Crystal; Symmetry; Method; Remark; Result
Ti3Co4Ag; C2/m; r2SCAN meta-GGA; -; conventional cell volume (16 atoms) 205.3 Å³
AlB2-type MgB2; P6/mmm; PET-MAD-S 1.6 (machine-learned potential); -; "unit cell volume 28.13 Å³; number of atoms in the cell 3"
LiBF4; P21/m; r2SCAN meta-GGA; -; "volume of the conventional unit cell 131.8 Å³; number of atoms in the cell 12"
NaMgAu; Pnma; r2SCAN meta-GGA; -; "unit cell volume (Z = 4) 267.4 Å³; volume per atom 22.28 Å³"
Na3MnPO; P4/nmm; r2SCAN meta-GGA; -; "unit cell volume 201.2 Å³; number of atoms in the cell 12"
HfNbW2N4; P3m1; SevenNet-l3i5 (machine-learned potential); -; "volume of the conventional unit cell 86.94 Å³; number of formula units Z 1; volume per atom 10.87 Å³"
MoNi12Ga3; P4/mmm; r2SCAN meta-GGA; -; "volume of the unit cell 178.9 Å³; number of formula units Z 1"
MgNi2F6; P-31m; r2SCAN+U; -; volume of the unit cell (9 atoms) 97.65 Å³
HfSSe; P-3m1; PBE+D3(BJ); doubtful; "cell volume V 137.1 Å³; number of atoms in the cell 6; volume per atom 22.86 Å³"
antifluorite Mg2Sn; -; r2SCAN meta-GGA; -; "volume of the unit cell (12 atoms) 309.1 Å³; volume per atom 25.76 Å³"
W2SSeTe2; P3m1; r2SCAN+rVV10; -; "cell volume 133.7 Å³; number of formula units Z 1"
Rb2TlCl5; I4mm; DFT-LDA; -; conventional cell volume (Z = 2) 480.8 Å³
NaAlSiO4; I-4; revTPSS; -; "cell volume V 190.7 Å³; number of atoms in the cell 14"
Cd3Zn3S2Te4; Pm; r2SCAN meta-GGA; -; "unit-cell volume 341.2 Å³; number of atoms in the cell 12; volume per atom 28.43 Å³"
CaSiF6; Fm-3m; r2SCAN+rVV10+SOC; -; unit-cell volume (32 atoms) 482.3 Å³
Ag2Cu3; I4/mmm; DFT (PBEsol); -; "unit cell volume 135.2 Å³; number of atoms in the cell 10"